First-principles data

When Y3LaSr3O9 in R3 (same cell size and shape as Ba3LaY3O9) is calculated with r²SCAN, the mean distance to the nearest neighbour is 2.324 Å and the mean distance from the Sr site to its first shell of neighbours is 2.683 Å.

When low-pressure Mg3BN3 (under biaxial strain of +1.5% in the (0001) plane, other dimensions fixed) is calculated with HSE, the mean distance to the nearest neighbour is 1.743 Å, the shortest distance from N to its first shell of neighbours is 1.339 Å and the longest distance from N to its first shell of neighbours is 2.071 Å.

When AlGeSb in P-3m1 (same cell size and shape as GaGeSb) is calculated with r²SCAN, the mean distance to the nearest neighbour is 2.574 Å and the mean distance from the Al site to its 4 nearest neighbours is 2.609 Å.

We ran GGA-PBEsol on Al2HfF8 in C2/m (same cell size and shape as HfGa2F8) (remark: doubtful) and found that its mean distance to the nearest neighbour is 1.952 Å.

When AlAu4Ag4 in Cm (under biaxial strain of +2% in the (001) plane, other dimensions fixed) is calculated with r²SCAN, the mean distance to the nearest neighbour is 2.818 Å, the shortest distance from Ag to its first shell of neighbours is 2.811 Å and the longest distance from Ag to its first shell of neighbours is 3.047 Å.

We ran r²SCAN on a HgIn6Te4(110) slab in P-1 (12.1 Å thick layer) and found that its mean distance to the nearest neighbour is 2.964 Å, its distance between the film's outermost nuclei is 11.46 Å and its shortest distance between two atoms is 2.857 Å.

When Ti3NbC2N2 in I4/mmm (same cell size and shape as HfTi3C2N2) is calculated with r²SCAN, the mean distance to the nearest neighbour is 2.155 Å and the mean distance from the Nb site to its 6 nearest neighbours is 2.199 Å.